Calculated properties

MACE-MPA-0 (machine-learned potential) run on RbLaSnBr6 (space group P312) finished: single-crystal elastic constant C44 = 4.00 GPa, Poisson's ratio (Voigt–Reuss–Hill average) = 0.300, longitudinal wave speed cL in a polycrystal = 1.997 km s⁻¹, polycrystalline shear wave velocity = 1.067 km s⁻¹, θD from elastic constants = 99.98 K